Q: What does HSEsol give for Sr2CuAgF8 [Fmmm]?
A: The unit-cell volume is 693.3 Å³, the number of atoms in the cell is 48 and the volume per atom is 14.44 Å³.

Task: estimate the DFT (r2SCAN) result for MgZn2CdS2Se2 [Pm].
Answer: unit-cell volume 186.8 Å³, number of formula units Z 1 and volume per atom 23.34 Å³

Q: What does DFT (r2SCAN) give for PrMnSi [P4/nmm]?
A: The unit-cell volume (6 atoms) is 128.6 Å³.

Q: What does DFT (PBE) give for CuAuTe [Cmcm] (remark: doubtful: it relaxed to a cell whose proportions differ from the given one's by over 8%)?
A: The unit-cell volume is 286.7 Å³ and the number of atoms in the cell is 12.

Task: estimate the r2SCAN+rVV10 result for C4H4N2S2 [P21/c].
Answer: unit-cell volume (Z = 4) 578.9 Å³

Q: What does PET-OMat-S (machine-learned potential) give for Pd2Ni7Sn3 [P3m1]?
A: The unit-cell volume is 166.3 Å³ and the number of atoms in the cell is 12.

Q: What does PBE0 give for H-phase Ti2AlN?
A: The unit-cell volume is 102.8 Å³ and the number of formula units Z is 2.

Task: estimate the DFT (r2SCAN) result for Li3Pt4Ge [Cmmm].
Answer: unit-cell volume (Z = 2) 207.4 Å³

Task: estimate the DFT (PBEsol) result for Al4NAs3 [Amm2].
Answer: unit-cell volume 305.1 Å³, number of atoms in the cell 16 and volume per atom 19.07 Å³

Q: What does DFT (r2SCAN) give for CsAuC2 [P4/mmm]?
A: The unit-cell volume is 118.9 Å³ and the number of formula units Z is 1.

Task: estimate the DFT (r2SCAN) result for Sc6ZrN7 [C2/m].
Answer: unit-cell volume 320.6 Å³, number of atoms in the cell 28 and volume per atom 11.45 Å³

Q: What does DFT (r2SCAN) give for BaHf(BO3)2 [R-3c]?
A: The unit-cell volume (hexagonal axes) is 781.2 Å³ and the number of formula units Z is 6.